With r2SCAN+rVV10, we obtain for Ca4La2Sb3O2 (I4/mmm) a reflectance dip wavelength of 400 nm and a minimum reflectance of the dip of 26 %.
With vdW-DF2, we obtain for Zr6ZnSb2 (P-62m) (P = 3 GPa) a volume per atom of 22.8 Å3/atom.
With r2SCAN+rVV10, we obtain for C10H6CdN10O6 (C2/c) a volume per atom of 11.1 Å3/atom.
With r2SCAN, we obtain for BaBi2O6 (P-31m) (at 300 K) a heat-carrier mean free path (median) of 22 nm, a median group velocity of heat-carrying phonons of 1.9 km s⁻¹ and a τ_median of heat-conducting phonons of 13 ps.
Calculations on CaSiAs2 (I-42d) with r2SCAN yield a volume per atom of 24.2 Å3/atom.
Calculations on HfSbSe4 (C2/m) with rVV10 yield a density of states within about 0.4 eV of the Fermi energy of 0.441 states/eV per atom.
With r2SCAN+rVV10, we obtain for NaV3O8 (sodium trivanadate) (P2_1/m) a volume per atom of 12.2 Å3/atom.
Calculations on NH4BePO4 (ammonium beryllium phosphate) (Pna2_1) with r2SCAN yield an electric field gradient Vzz at N of -0.57 ×10²¹ V/m², an EFG asymmetry (N) of 0.91, an absolute value of the nuclear quadrupole coupling constant of nitrogen of 0.284 MHz, a highest nuclear quadrupole resonance frequency of nitrogen of 0.278 MHz, an electric field gradient Vzz at Be of 0.114 ×10²¹ V/m² and an EFG asymmetry (Be) of 0.36.